Calculated properties

crystal  symmetry  theory  result
Rh3Sr4C5  C2/m  DFT-r2SCAN  interband ε2 (3 eV) 7.5; interband ε2 (5 eV) 3.9
Zn5AuRh4  P4/mmm  DFT-r2SCAN  interband ε2 (3 eV) 9.6; interband ε2 (5 eV) 5.6
Ni6Ge2P  P-62m  DFT-r2SCAN  interband ε2 (3 eV) 11; interband ε2 (5 eV) 8.0
NbTl2Na3Se6  C2/m  r²SCAN+rVV10  interband ε2 (3 eV) 3.6; interband ε2 (5 eV) 9.2
SnRh3La3  Cmcm  DFT-r2SCAN  interband ε2 (0.5 eV) 68; interband ε2 (0.75 eV) 36; interband ε2 (1 eV) 26; interband ε2 (1.25 eV) 24; interband ε2 (1.5 eV) 21; interband ε2 (2 eV) 18
Zn3Ni4Mg  P4/mmm  DFT-r2SCAN  interband ε2 (3 eV) 6.9; interband ε2 (5 eV) 6.1
HfTa3Co2  Fmm2  DFT-r2SCAN  interband ε2 (3 eV) 19; interband ε2 (5 eV) 10
Sc2Mg3Ga3  Pm  DFT-r2SCAN  interband ε2 (3 eV) 16; interband ε2 (5 eV) 7.2
Y3Mg3AgGa2  P-62m  DFT-r2SCAN  interband ε2 (0.5 eV) 55; interband ε2 (0.75 eV) 38; interband ε2 (1 eV) 26; interband ε2 (1.25 eV) 27; interband ε2 (1.5 eV) 27; interband ε2 (2 eV) 22
BiSc7  Fm-3m  DFT-r2SCAN  interband ε2 (0.5 eV) 61; interband ε2 (0.75 eV) 46; interband ε2 (1 eV) 33; interband ε2 (1.25 eV) 28; interband ε2 (1.5 eV) 26; interband ε2 (2 eV) 15
PdIr5  Cmmm  DFT-r2SCAN  interband ε2 (3 eV) 17; interband ε2 (5 eV) 5.2
InAu6Mg  I4/mmm  DFT-r2SCAN  interband ε2 (3 eV) 8.0; interband ε2 (5 eV) 4.4
Zn4Fe3  I4/mmm  DFT-r2SCAN  interband ε2 (3 eV) 15; interband ε2 (5 eV) 7.3
W2Ta3Ti2  C2/m  DFT-r2SCAN  interband ε2 (0.5 eV) 103; interband ε2 (0.75 eV) 58; interband ε2 (1 eV) 41; interband ε2 (1.25 eV) 31; interband ε2 (1.5 eV) 23; interband ε2 (2 eV) 18
Al2AgLa8  Immm  DFT-r2SCAN  interband ε2 (0.5 eV) 96; interband ε2 (0.75 eV) 61; interband ε2 (1 eV) 49; interband ε2 (1.25 eV) 42; interband ε2 (1.5 eV) 37; interband ε2 (2 eV) 23
GaSr2GeAs  P21/m  r²SCAN+rVV10  interband ε2 (3 eV) 11; interband ε2 (5 eV) 7.3
Cu3Au3Ga  P63/m  DFT-r2SCAN  interband ε2 (3 eV) 8.1; interband ε2 (5 eV) 5.1
Zn5PtZr  P4/mmm  DFT-r2SCAN  interband ε2 (3 eV) 13; interband ε2 (5 eV) 8.0
Bi2In2Ca  I4/mmm  r²SCAN+rVV10  interband ε2 (3 eV) 14; interband ε2 (5 eV) 4.5
La3Pt4Zn4  Immm  DFT-r2SCAN  interband ε2 (3 eV) 13; interband ε2 (5 eV) 6.0
PaCr2B6  Immm  DFT-r2SCAN  interband ε2 (0.5 eV) 46; interband ε2 (0.75 eV) 47; interband ε2 (1 eV) 56; interband ε2 (1.25 eV) 38; interband ε2 (1.5 eV) 28; interband ε2 (2 eV) 23
Y6Si2TeSe3  C2/m  r²SCAN+rVV10  interband ε2 (3 eV) 7.3; interband ε2 (5 eV) 7.6
HfZr2Rh5  Pbam  DFT-r2SCAN  interband ε2 (0.5 eV) 44; interband ε2 (0.75 eV) 46; interband ε2 (1 eV) 41; interband ε2 (1.25 eV) 36; interband ε2 (1.5 eV) 30; interband ε2 (2 eV) 25
Ni2Mg5Sr  Immm  DFT-r2SCAN  interband ε2 (3 eV) 5.8; interband ε2 (5 eV) 2.5